Computed values

Task: estimate the r²SCAN + spin-orbit coupling result for holes in SrZn2N2 (space group P-3m1) (remark: The undoped crystal's own electrons and holes change the coefficient by 10 μV/K or more up to 10¹⁸ per cm³ at 900 K, and the second set's often at heavier doping and lower temperature too. Those values hang on the gap, and on giving electrons and holes the same relaxation time. r2SCAN usually makes a gap too narrow. HSE06 gives these bands a gap of 1.65 eV).
Answer: thermoelectric power at 900 K and a carrier density of 1e+18 cm⁻³ 620 uV/K, thermoelectric power at 900 K and a carrier density of 1e+19 cm⁻³ 524 uV/K, thermoelectric power at 900 K and a carrier density of 1e+20 cm⁻³ 330 uV/K and thermoelectric power at 900 K and a carrier density of 1e+21 cm⁻³ 158 uV/K

Q: What does r²SCAN + spin-orbit coupling give for holes in Sn2TlBr5 (space group I4/mcm)?
A: The thermoelectric power at 900 K and a carrier density of 1e+18 cm⁻³ is 775 uV/K, the thermoelectric power at 900 K and a carrier density of 1e+19 cm⁻³ is 577 uV/K, the thermoelectric power at 900 K and a carrier density of 1e+20 cm⁻³ is 379 uV/K and the thermoelectric power at 900 K and a carrier density of 1e+21 cm⁻³ is 182 uV/K.

Q: What does HSE06 + spin-orbit coupling give for electron carriers in TiZrPb2O6 (space group R3m)?
A: The thermoelectric power at 900 K and a carrier density of 1e+18 cm⁻³ is -706 uV/K, the thermoelectric power at 900 K and a carrier density of 1e+19 cm⁻³ is -508 uV/K, the thermoelectric power at 900 K and a carrier density of 1e+20 cm⁻³ is -317 uV/K and the thermoelectric power at 900 K and a carrier density of 1e+21 cm⁻³ is -162 uV/K.

Task: estimate the r²SCAN + spin-orbit coupling result for holes in Cu3ScS3 (space group R-3) (remark: The undoped crystal's own electrons and holes change the coefficient by 10 μV/K or more up to 10¹⁸ per cm³ at 900 K, and the second set's often at heavier doping and lower temperature too. Those values hang on the gap, and on giving electrons and holes the same relaxation time. r2SCAN usually makes a gap too narrow. HSE06 gives these bands a gap of 1.95 eV).
Answer: thermoelectric power at 900 K and a carrier density of 1e+18 cm⁻³ 676 uV/K, thermoelectric power at 900 K and a carrier density of 1e+19 cm⁻³ 533 uV/K, thermoelectric power at 900 K and a carrier density of 1e+20 cm⁻³ 338 uV/K and thermoelectric power at 900 K and a carrier density of 1e+21 cm⁻³ 158 uV/K

Q: What does HSE06 + spin-orbit coupling give for holes in Y15LaO24 (space group C2) (remark: The holes are so heavy that they may hop rather than move in bands, which the calculation assumes)?
A: The thermoelectric power at 900 K and a carrier density of 1e+18 cm⁻³ is 832 uV/K, the thermoelectric power at 900 K and a carrier density of 1e+19 cm⁻³ is 633 uV/K, the thermoelectric power at 900 K and a carrier density of 1e+20 cm⁻³ is 435 uV/K and the thermoelectric power at 900 K and a carrier density of 1e+21 cm⁻³ is 239 uV/K.

Task: estimate the r²SCAN + spin-orbit coupling result for electrons in Ba4SrO5 (space group I4/m).
Answer: thermoelectric power at 900 K and a carrier density of 1e+18 cm⁻³ -660 uV/K, thermoelectric power at 900 K and a carrier density of 1e+19 cm⁻³ -462 uV/K, thermoelectric power at 900 K and a carrier density of 1e+20 cm⁻³ -267 uV/K and thermoelectric power at 900 K and a carrier density of 1e+21 cm⁻³ -96 uV/K

Q: What does r²SCAN + spin-orbit coupling give for holes in RhYTeO6 (space group P-31c) (remark: The holes are so heavy that they may hop rather than move in bands, which the calculation assumes)?
A: The thermoelectric power at 900 K and a carrier density of 1e+18 cm⁻³ is 888 uV/K, the thermoelectric power at 900 K and a carrier density of 1e+19 cm⁻³ is 690 uV/K, the thermoelectric power at 900 K and a carrier density of 1e+20 cm⁻³ is 491 uV/K and the thermoelectric power at 900 K and a carrier density of 1e+21 cm⁻³ is 292 uV/K.

Q: What does HSE06 + spin-orbit coupling give for electron carriers in orthorhombic YF3?
A: The thermoelectric power at 900 K and a carrier density of 1e+18 cm⁻³ is -829 uV/K, the thermoelectric power at 900 K and a carrier density of 1e+19 cm⁻³ is -630 uV/K, the thermoelectric power at 900 K and a carrier density of 1e+20 cm⁻³ is -432 uV/K and the thermoelectric power at 900 K and a carrier density of 1e+21 cm⁻³ is -234 uV/K.

Task: estimate the HSE06 + spin-orbit coupling result for electrons in O3-NaRhO2 (space group R-3m).
Answer: thermoelectric power at 900 K and a carrier density of 1e+18 cm⁻³ -781 uV/K, thermoelectric power at 900 K and a carrier density of 1e+19 cm⁻³ -583 uV/K, thermoelectric power at 900 K and a carrier density of 1e+20 cm⁻³ -386 uV/K and thermoelectric power at 900 K and a carrier density of 1e+21 cm⁻³ -197 uV/K

Q: What does HSE06 + spin-orbit coupling give for electron carriers in CuLuO2 (space group R-3m)?
A: The thermoelectric power at 900 K and a carrier density of 1e+18 cm⁻³ is -710 uV/K, the thermoelectric power at 900 K and a carrier density of 1e+19 cm⁻³ is -512 uV/K, the thermoelectric power at 900 K and a carrier density of 1e+20 cm⁻³ is -319 uV/K and the thermoelectric power at 900 K and a carrier density of 1e+21 cm⁻³ is -148 uV/K.

Task: estimate the r²SCAN + spin-orbit coupling result for holes in Ga2AuCuS4 (space group I-4) (remark: The undoped crystal's own electrons and holes change the coefficient by 10 μV/K or more up to 10¹⁹ per cm³ at 900 K, and the second set's often at heavier doping and lower temperature too. Those values hang on the gap, and on giving electrons and holes the same relaxation time. r2SCAN usually makes a gap too narrow. HSE06 gives these bands a gap of 1.59 eV).
Answer: thermoelectric power at 900 K and a carrier density of 1e+18 cm⁻³ 49 uV/K, thermoelectric power at 900 K and a carrier density of 1e+19 cm⁻³ 540 uV/K, thermoelectric power at 900 K and a carrier density of 1e+20 cm⁻³ 364 uV/K and thermoelectric power at 900 K and a carrier density of 1e+21 cm⁻³ 186 uV/K

Q: What does HSE06 + spin-orbit coupling give for electron carriers in GaSe2 (space group P-1)?
A: The thermoelectric power at 900 K and a carrier density of 1e+18 cm⁻³ is -570 uV/K, the thermoelectric power at 900 K and a carrier density of 1e+19 cm⁻³ is -375 uV/K, the thermoelectric power at 900 K and a carrier density of 1e+20 cm⁻³ is -202 uV/K and the thermoelectric power at 900 K and a carrier density of 1e+21 cm⁻³ is -80 uV/K.

Q: What does r²SCAN + spin-orbit coupling give for holes in UK4O5 (space group P-1) (remark: The holes are so heavy that they may hop rather than move in bands, which the calculation assumes)?
A: The thermoelectric power at 900 K and a carrier density of 1e+18 cm⁻³ is 823 uV/K, the thermoelectric power at 900 K and a carrier density of 1e+19 cm⁻³ is 625 uV/K, the thermoelectric power at 900 K and a carrier density of 1e+20 cm⁻³ is 426 uV/K and the thermoelectric power at 900 K and a carrier density of 1e+21 cm⁻³ is 224 uV/K.

Q: What does r²SCAN + spin-orbit coupling give for electron carriers in CuLaSrTe2S (space group Cmcm) (remark: The undoped crystal's own electrons and holes change the coefficient by 10 μV/K or more up to 10¹⁸ per cm³ at 900 K, and the second set's often at heavier doping and lower temperature too. Those values hang on the gap, and on giving electrons and holes the same relaxation time. r2SCAN usually makes a gap too narrow. HSE06 gives these bands a gap of 1.07 eV)?
A: The thermoelectric power at 900 K and a carrier density of 1e+18 cm⁻³ is -456 uV/K, the thermoelectric power at 900 K and a carrier density of 1e+19 cm⁻³ is -373 uV/K, the thermoelectric power at 900 K and a carrier density of 1e+20 cm⁻³ is -188 uV/K and the thermoelectric power at 900 K and a carrier density of 1e+21 cm⁻³ is -61 uV/K.

Q: What does r²SCAN + spin-orbit coupling give for holes in KNaSO4 (space group P3m1) (remark: The holes are so heavy that they may hop rather than move in bands, which the calculation assumes)?
A: The thermoelectric power at 900 K and a carrier density of 1e+18 cm⁻³ is 893 uV/K, the thermoelectric power at 900 K and a carrier density of 1e+19 cm⁻³ is 695 uV/K, the thermoelectric power at 900 K and a carrier density of 1e+20 cm⁻³ is 496 uV/K and the thermoelectric power at 900 K and a carrier density of 1e+21 cm⁻³ is 298 uV/K.

Task: estimate the r²SCAN + spin-orbit coupling result for holes in hexagonal Pm2O3.
Answer: thermoelectric power at 900 K and a carrier density of 1e+18 cm⁻³ 877 uV/K, thermoelectric power at 900 K and a carrier density of 1e+19 cm⁻³ 678 uV/K, thermoelectric power at 900 K and a carrier density of 1e+20 cm⁻³ 481 uV/K and thermoelectric power at 900 K and a carrier density of 1e+21 cm⁻³ 290 uV/K

Task: estimate the HSE06 + spin-orbit coupling result for electron carriers in BiAgS2 (space group R-3m).
Answer: thermoelectric power at 900 K and a carrier density of 1e+18 cm⁻³ 43 uV/K, thermoelectric power at 900 K and a carrier density of 1e+19 cm⁻³ -309 uV/K, thermoelectric power at 900 K and a carrier density of 1e+20 cm⁻³ -191 uV/K and thermoelectric power at 900 K and a carrier density of 1e+21 cm⁻³ -80 uV/K

Task: estimate the HSE06 + spin-orbit coupling result for electron carriers in Bi2Sr4O (space group I4mm).
Answer: thermoelectric power at 900 K and a carrier density of 1e+18 cm⁻³ -491 uV/K, thermoelectric power at 900 K and a carrier density of 1e+19 cm⁻³ -314 uV/K and thermoelectric power at 900 K and a carrier density of 1e+20 cm⁻³ -159 uV/K

Task: estimate the r²SCAN + spin-orbit coupling result for holes in Sr2ZnO6H6 (space group P21/c) (remark: The holes are so heavy that they may hop rather than move in bands, which the calculation assumes).
Answer: thermoelectric power at 900 K and a carrier density of 1e+18 cm⁻³ 785 uV/K, thermoelectric power at 900 K and a carrier density of 1e+19 cm⁻³ 587 uV/K, thermoelectric power at 900 K and a carrier density of 1e+20 cm⁻³ 388 uV/K and thermoelectric power at 900 K and a carrier density of 1e+21 cm⁻³ 187 uV/K

Q: What does r²SCAN + spin-orbit coupling give for electron carriers in CdC2O2N2H6I2 (space group P-1)?
A: The thermoelectric power at 900 K and a carrier density of 1e+18 cm⁻³ is -718 uV/K, the thermoelectric power at 900 K and a carrier density of 1e+19 cm⁻³ is -520 uV/K, the thermoelectric power at 900 K and a carrier density of 1e+20 cm⁻³ is -322 uV/K and the thermoelectric power at 900 K and a carrier density of 1e+21 cm⁻³ is -130 uV/K.

Q: What does r²SCAN + spin-orbit coupling give for electron carriers in InCuP2Se6 (space group P-31c) (remark: The undoped crystal's own electrons and holes change the coefficient by 10 μV/K or more up to 10¹⁸ per cm³ at 600 K and up to 10¹⁹ at 900 K, and the second set's often at heavier doping and lower temperature too. Those values hang on the gap, and on giving electrons and holes the same relaxation time. r2SCAN usually makes a gap too narrow)?
A: The thermoelectric power at 900 K and a carrier density of 1e+18 cm⁻³ is -294 uV/K, the thermoelectric power at 900 K and a carrier density of 1e+19 cm⁻³ is -266 uV/K and the thermoelectric power at 900 K and a carrier density of 1e+20 cm⁻³ is -154 uV/K.

Task: estimate the r²SCAN + spin-orbit coupling result for electrons in Pd(AsF6)2 (space group P-1) (remark: The undoped crystal's own electrons and holes change the coefficient by 10 μV/K or more up to 10¹⁸ per cm³ at 600 K and up to 10¹⁹ at 900 K, and the second set's often at heavier doping and lower temperature too. Those values hang on the gap, and on giving electrons and holes the same relaxation time. r2SCAN usually makes a gap too narrow. HSE06 gives these bands a gap of 2.97 eV; The electrons are so heavy that they may hop rather than move in bands, which the calculation assumes).
Answer: thermoelectric power at 900 K and a carrier density of 1e+18 cm⁻³ -510 uV/K, thermoelectric power at 900 K and a carrier density of 1e+19 cm⁻³ -529 uV/K, thermoelectric power at 900 K and a carrier density of 1e+20 cm⁻³ -401 uV/K and thermoelectric power at 900 K and a carrier density of 1e+21 cm⁻³ -197 uV/K

Task: estimate the r²SCAN + spin-orbit coupling result for electron carriers in Y2SiO7C (space group P-1).
Answer: thermoelectric power at 900 K and a carrier density of 1e+18 cm⁻³ -817 uV/K, thermoelectric power at 900 K and a carrier density of 1e+19 cm⁻³ -619 uV/K, thermoelectric power at 900 K and a carrier density of 1e+20 cm⁻³ -420 uV/K and thermoelectric power at 900 K and a carrier density of 1e+21 cm⁻³ -220 uV/K

Task: estimate the r²SCAN + spin-orbit coupling result for electron carriers in SnZnMgO4 (space group Imma).
Answer: thermoelectric power at 900 K and a carrier density of 1e+18 cm⁻³ -475 uV/K, thermoelectric power at 900 K and a carrier density of 1e+19 cm⁻³ -280 uV/K and thermoelectric power at 900 K and a carrier density of 1e+20 cm⁻³ -113 uV/K

Q: What does HSE06 + spin-orbit coupling give for holes in Bi2Sr5Te2S6 (space group P-3m1)?
A: The thermoelectric power at 900 K and a carrier density of 1e+18 cm⁻³ is 24 uV/K, the thermoelectric power at 900 K and a carrier density of 1e+19 cm⁻³ is 296 uV/K and the thermoelectric power at 900 K and a carrier density of 1e+20 cm⁻³ is 130 uV/K.

Task: estimate the r²SCAN + spin-orbit coupling result for electron carriers in CeSr2O4 (space group Pbam) (remark: The electrons are so heavy that they may hop rather than move in bands, which the calculation assumes).
Answer: thermoelectric power at 900 K and a carrier density of 1e+18 cm⁻³ -884 uV/K, thermoelectric power at 900 K and a carrier density of 1e+19 cm⁻³ -686 uV/K, thermoelectric power at 900 K and a carrier density of 1e+20 cm⁻³ -488 uV/K and thermoelectric power at 900 K and a carrier density of 1e+21 cm⁻³ -288 uV/K

Q: What does r²SCAN + spin-orbit coupling give for holes in Lu2Ba2O5 (space group Ima2)?
A: The thermoelectric power at 900 K and a carrier density of 1e+18 cm⁻³ is 733 uV/K, the thermoelectric power at 900 K and a carrier density of 1e+19 cm⁻³ is 535 uV/K, the thermoelectric power at 900 K and a carrier density of 1e+20 cm⁻³ is 339 uV/K and the thermoelectric power at 900 K and a carrier density of 1e+21 cm⁻³ is 159 uV/K.

Q: What does HSE06 + spin-orbit coupling give for holes in AuLaO3 (space group Pbcm)?
A: The thermoelectric power at 900 K and a carrier density of 1e+18 cm⁻³ is 788 uV/K, the thermoelectric power at 900 K and a carrier density of 1e+19 cm⁻³ is 590 uV/K, the thermoelectric power at 900 K and a carrier density of 1e+20 cm⁻³ is 392 uV/K and the thermoelectric power at 900 K and a carrier density of 1e+21 cm⁻³ is 193 uV/K.

Q: What does HSE06 + spin-orbit coupling give for holes in AgTaF6 (space group P-31c) (remark: The holes are so heavy that they may hop rather than move in bands, which the calculation assumes)?
A: The thermoelectric power at 900 K and a carrier density of 1e+18 cm⁻³ is 871 uV/K, the thermoelectric power at 900 K and a carrier density of 1e+19 cm⁻³ is 673 uV/K, the thermoelectric power at 900 K and a carrier density of 1e+20 cm⁻³ is 474 uV/K and the thermoelectric power at 900 K and a carrier density of 1e+21 cm⁻³ is 274 uV/K.

Q: What does HSE06 + spin-orbit coupling give for electron carriers in GaLaF6 (space group Fm-3m)?
A: The thermoelectric power at 900 K and a carrier density of 1e+18 cm⁻³ is -581 uV/K, the thermoelectric power at 900 K and a carrier density of 1e+19 cm⁻³ is -384 uV/K and the thermoelectric power at 900 K and a carrier density of 1e+20 cm⁻³ is -194 uV/K.

Task: estimate the r²SCAN + spin-orbit coupling result for electron carriers in SnZnSbAs (space group R3m) (remark: The undoped crystal's own electrons and holes change the coefficient by 10 μV/K or more up to 10¹⁹ per cm³ at 300 K, up to 10¹⁹ at 600 K and up to 10²⁰ at 900 K, and the second set's often at heavier doping and lower temperature too. Those values hang on the overlap, and on giving electrons and holes the same relaxation time. r2SCAN can close a real gap. HSE06 gives these bands a gap of 0.24 eV).
Answer: thermoelectric power at 900 K and a carrier density of 1e+18 cm⁻³ -63 uV/K, thermoelectric power at 900 K and a carrier density of 1e+19 cm⁻³ -83 uV/K, thermoelectric power at 900 K and a carrier density of 1e+20 cm⁻³ -142 uV/K and thermoelectric power at 900 K and a carrier density of 1e+21 cm⁻³ -66 uV/K

Task: estimate the r²SCAN + spin-orbit coupling result for electron carriers in Ti4Bi2O11 (space group C2/c).
Answer: thermoelectric power at 900 K and a carrier density of 1e+18 cm⁻³ -725 uV/K, thermoelectric power at 900 K and a carrier density of 1e+19 cm⁻³ -527 uV/K, thermoelectric power at 900 K and a carrier density of 1e+20 cm⁻³ -330 uV/K and thermoelectric power at 900 K and a carrier density of 1e+21 cm⁻³ -139 uV/K